DFT results

r2SCAN+rVV10 predicts that Bi$_{2}$Sn$_{5}$Y$_{3}$ (space group Cmmm) has a 44 component of the elastic stiffness tensor in Voigt notation of 28.1 GPa, a 55 component of the elastic stiffness tensor in Voigt notation of 50.0 GPa and a 66 component of the elastic stiffness tensor in Voigt notation of 28.8 GPa. r2SCAN gives In$_{2}$RhGd (space group Cmcm) a 44 component of the elastic stiffness tensor in Voigt notation of 47.2 GPa, a 55 component of the elastic stiffness tensor in Voigt notation of 70.6 GPa and a 66 component of the elastic stiffness tensor in Voigt notation of 21.5 GPa. r2SCAN predicts that Ni$_{3}$Y$_{2}$Ge$_{2}$ (space group C2/m) has a 46 component of the elastic stiffness tensor in Voigt notation of -5.4 GPa. r2SCAN+rVV10 and r2SCAN predicts that SnH$_{5}$C$_{2}$PO$_{3}$ (space group Cc) has a 46 component of the elastic stiffness tensor in Voigt notation of 4.5 GPa. r2SCAN gives MgZnHfO4 (space group Imma) a 44 component of the elastic stiffness tensor in Voigt notation of 100 GPa, a 55 component of the elastic stiffness tensor in Voigt notation of 86.1 GPa and a 66 component of the elastic stiffness tensor in Voigt notation of 56.5 GPa. r2SCAN predicts that Ni7ZnSb2 (space group I4/mmm) has a 11 component of the elastic stiffness tensor in Voigt notation of 172 GPa, a 12 component of the elastic stiffness tensor in Voigt notation of 131 GPa, a 13 component of the elastic stiffness tensor in Voigt notation of 141 GPa, a 33 component of the elastic stiffness tensor in Voigt notation of 228 GPa, a 44 component of the elastic stiffness tensor in Voigt notation of 83.0 GPa and a 66 component of the elastic stiffness tensor in Voigt notation of 88.0 GPa. r2SCAN+rVV10 gives Ga$_{2}$InBa$_{2}$As$_{4}$ (space group C2/m) a 46 component of the elastic stiffness tensor in Voigt notation of 8.8 GPa. r2SCAN+rVV10 gives Ba(SCN)Cl·H$_{2}$O (space group Pnma) a 44 component of the elastic stiffness tensor in Voigt notation of 18.8 GPa, a 55 component of the elastic stiffness tensor in Voigt notation of 11.6 GPa and a 66 component of the elastic stiffness tensor in Voigt notation of 12.8 GPa. r2SCAN+rVV10 predicts that HfSbS$_{4}$ (space group C2/m) has a 11 component of the elastic stiffness tensor in Voigt notation of 37.5 GPa, a 12 component of the elastic stiffness tensor in Voigt notation of 11.8 GPa, a 13 component of the elastic stiffness tensor in Voigt notation of 33.0 GPa, a 22 component of the elastic stiffness tensor in Voigt notation of 123 GPa, a 23 component of the elastic stiffness tensor in Voigt notation of 31.9 GPa and a 33 component of the elastic stiffness tensor in Voigt notation of 91.2 GPa. r2SCAN predicts that FeNi3 (space group C2/m) has a 11 component of the elastic stiffness tensor in Voigt notation of 387 GPa, a 12 component of the elastic stiffness tensor in Voigt notation of 98.3 GPa, a 13 component of the elastic stiffness tensor in Voigt notation of 143 GPa, a 22 component of the elastic stiffness tensor in Voigt notation of 363 GPa, a 23 component of the elastic stiffness tensor in Voigt notation of 142 GPa and a 33 component of the elastic stiffness tensor in Voigt notation of 321 GPa. r2SCAN+rVV10 gives ordered Cd$_{0.5}$Zn$_{0.5}$Se (space group Cm) a 44 component of the elastic stiffness tensor in Voigt notation of 25.5 GPa, a 55 component of the elastic stiffness tensor in Voigt notation of 22.1 GPa, a 66 component of the elastic stiffness tensor in Voigt notation of 15.0 GPa, a 15 component of the elastic stiffness tensor in Voigt notation of 2.6 GPa, a 25 component of the elastic stiffness tensor in Voigt notation of 6.6 GPa and a 35 component of the elastic stiffness tensor in Voigt notation of -9.6 GPa. r2SCAN gives Al$_{3}$RuLa (space group P6$_{3}$/mmc) a 11 component of the elastic stiffness tensor in Voigt notation of 156 GPa, a 12 component of the elastic stiffness tensor in Voigt notation of 54.3 GPa, a 13 component of the elastic stiffness tensor in Voigt notation of 61.7 GPa, a 33 component of the elastic stiffness tensor in Voigt notation of 167 GPa and a 44 component of the elastic stiffness tensor in Voigt notation of 73.9 GPa. r2SCAN predicts that NbSrO$_{3}$ (space group Cmcm) has a 11 component of the elastic stiffness tensor in Voigt notation of 414 GPa, a 12 component of the elastic stiffness tensor in Voigt notation of 87.6 GPa, a 13 component of the elastic stiffness tensor in Voigt notation of 50.2 GPa, a 22 component of the elastic stiffness tensor in Voigt notation of 257 GPa, a 23 component of the elastic stiffness tensor in Voigt notation of 105 GPa and a 33 component of the elastic stiffness tensor in Voigt notation of 335 GPa. r2SCAN+rVV10 predicts that C$_{14}$H$_{12}$O$_{2}$Se (space group C2/c) has a 46 component of the elastic stiffness tensor in Voigt notation of -1.9 GPa. r2SCAN predicts that Ti$_{2}$HfO$_{6}$ (space group C2/m) has a 11 component of the elastic stiffness tensor in Voigt notation of 300 GPa, a 12 component of the elastic stiffness tensor in Voigt notation of 133 GPa, a 13 component of the elastic stiffness tensor in Voigt notation of 119 GPa, a 22 component of the elastic stiffness tensor in Voigt notation of 357 GPa, a 23 component of the elastic stiffness tensor in Voigt notation of 128 GPa and a 33 component of the elastic stiffness tensor in Voigt notation of 238 GPa. r2SCAN gives Au$_{2}$Ca$_{3}$Sr$_{2}$ (space group C2/m) a 44 component of the elastic stiffness tensor in Voigt notation of 17.2 GPa, a 55 component of the elastic stiffness tensor in Voigt notation of 8.3 GPa, a 66 component of the elastic stiffness tensor in Voigt notation of 12.7 GPa, a 15 component of the elastic stiffness tensor in Voigt notation of 2.2 GPa, a 25 component of the elastic stiffness tensor in Voigt notation of -1.5 GPa and a 35 component of the elastic stiffness tensor in Voigt notation of 4.9 GPa. r2SCAN gives Ga$_{3}$Cu$_{2}$Zr$_{2}$ (space group Cmcm) a 11 component of the elastic stiffness tensor in Voigt notation of 218 GPa, a 12 component of the elastic stiffness tensor in Voigt notation of 68.3 GPa, a 13 component of the elastic stiffness tensor in Voigt notation of 107 GPa, a 22 component of the elastic stiffness tensor in Voigt notation of 250 GPa, a 23 component of the elastic stiffness tensor in Voigt notation of 75.2 GPa and a 33 component of the elastic stiffness tensor in Voigt notation of 202 GPa. r2SCAN+rVV10 gives GaPtCa$_{2}$ (space group R3m) a 11 component of the elastic stiffness tensor in Voigt notation of 87.2 GPa, a 12 component of the elastic stiffness tensor in Voigt notation of 50.0 GPa, a 13 component of the elastic stiffness tensor in Voigt notation of 18.1 GPa, a 33 component of the elastic stiffness tensor in Voigt notation of 24.1 GPa, a 44 component of the elastic stiffness tensor in Voigt notation of 8.8 GPa and a 14 component of the elastic stiffness tensor in Voigt notation of 4.5 GPa. r2SCAN predicts that TlV3O8 (space group P21/m) has a 46 component of the elastic stiffness tensor in Voigt notation of 3.5 GPa. r2SCAN gives barium hexafluoroiridate(IV) (BaIrF$_{6}$) (space group R$\bar{3}$) a 11 component of the elastic stiffness tensor in Voigt notation of 76.7 GPa, a 12 component of the elastic stiffness tensor in Voigt notation of 22.0 GPa, a 13 component of the elastic stiffness tensor in Voigt notation of 22.3 GPa, a 33 component of the elastic stiffness tensor in Voigt notation of 108 GPa, a 44 component of the elastic stiffness tensor in Voigt notation of 19.1 GPa and a 14 component of the elastic stiffness tensor in Voigt notation of -1.9 GPa. r2SCAN+rVV10 predicts that Cs4ZnO3 (space group P21/c) has a 46 component of the elastic stiffness tensor in Voigt notation of 0.0 GPa. r2SCAN gives Sr2N2F (space group C2/c) a 46 component of the elastic stiffness tensor in Voigt notation of 0.0 GPa. r2SCAN+U predicts that Mg2MnNbO6 (space group P1) has a 24 component of the elastic stiffness tensor in Voigt notation of 29.2 GPa, a 25 component of the elastic stiffness tensor in Voigt notation of -5.5 GPa, a 26 component of the elastic stiffness tensor in Voigt notation of 1.7 GPa, a 34 component of the elastic stiffness tensor in Voigt notation of 23.6 GPa, a 35 component of the elastic stiffness tensor in Voigt notation of -11.4 GPa and a 36 component of the elastic stiffness tensor in Voigt notation of -1.3 GPa. r2SCAN+U predicts that Na3FeO3 (space group Cc) has a 11 component of the elastic stiffness tensor in Voigt notation of 93.0 GPa, a 12 component of the elastic stiffness tensor in Voigt notation of 45.0 GPa, a 13 component of the elastic stiffness tensor in Voigt notation of 44.5 GPa, a 22 component of the elastic stiffness tensor in Voigt notation of 85.3 GPa, a 23 component of the elastic stiffness tensor in Voigt notation of 35.3 GPa and a 33 component of the elastic stiffness tensor in Voigt notation of 118 GPa. r2SCAN gives Mg$_{2}$NaIO$_{6}$ (space group Pnnm) a 11 component of the elastic stiffness tensor in Voigt notation of 235 GPa, a 12 component of the elastic stiffness tensor in Voigt notation of 62.7 GPa, a 13 component of the elastic stiffness tensor in Voigt notation of 67.2 GPa, a 22 component of the elastic stiffness tensor in Voigt notation of 224 GPa, a 23 component of the elastic stiffness tensor in Voigt notation of 75.9 GPa and a 33 component of the elastic stiffness tensor in Voigt notation of 185 GPa. r2SCAN+rVV10 predicts that Am$_{2}$OCl$_{8}$ (space group Immm) has a 11 component of the elastic stiffness tensor in Voigt notation of 96.0 GPa, a 12 component of the elastic stiffness tensor in Voigt notation of 9.6 GPa, a 13 component of the elastic stiffness tensor in Voigt notation of 3.1 GPa, a 22 component of the elastic stiffness tensor in Voigt notation of 12.9 GPa, a 23 component of the elastic stiffness tensor in Voigt notation of 8.3 GPa and a 33 component of the elastic stiffness tensor in Voigt notation of 10.4 GPa. r2SCAN gives CsH$_{3}$P$_{2}$O$_{6}$ (space group P$\bar{1}$) a 45 component of the elastic stiffness tensor in Voigt notation of 0.7 GPa, a 46 component of the elastic stiffness tensor in Voigt notation of -1.0 GPa and a 56 component of the elastic stiffness tensor in Voigt notation of 3.0 GPa. r2SCAN+U predicts that Bi2FeAlO6 (bismuth iron aluminum oxide) (space group R3, rhombohedral) has a 15 component of the elastic stiffness tensor in Voigt notation of -6.1 GPa. r2SCAN gives CuPdCaGe$_{2}$ (space group I$\bar{4}$m2) a 11 component of the elastic stiffness tensor in Voigt notation of 147 GPa, a 12 component of the elastic stiffness tensor in Voigt notation of 45.1 GPa, a 13 component of the elastic stiffness tensor in Voigt notation of 75.9 GPa, a 33 component of the elastic stiffness tensor in Voigt notation of 147 GPa, a 44 component of the elastic stiffness tensor in Voigt notation of 38.4 GPa and a 66 component of the elastic stiffness tensor in Voigt notation of 24.4 GPa. r2SCAN gives Zr3Zn4Al2 (space group C2/m) a 44 component of the elastic stiffness tensor in Voigt notation of 96.4 GPa, a 55 component of the elastic stiffness tensor in Voigt notation of 66.5 GPa, a 66 component of the elastic stiffness tensor in Voigt notation of 93.9 GPa, a 15 component of the elastic stiffness tensor in Voigt notation of -7.4 GPa, a 25 component of the elastic stiffness tensor in Voigt notation of 9.6 GPa and a 35 component of the elastic stiffness tensor in Voigt notation of -17.9 GPa. r2SCAN gives Nb2VSn (space group Ama2) a 44 component of the elastic stiffness tensor in Voigt notation of 80.9 GPa, a 55 component of the elastic stiffness tensor in Voigt notation of 38.8 GPa and a 66 component of the elastic stiffness tensor in Voigt notation of 29.9 GPa. r2SCAN gives CaMgTi2O6 (space group R3) a 15 component of the elastic stiffness tensor in Voigt notation of 16.9 GPa.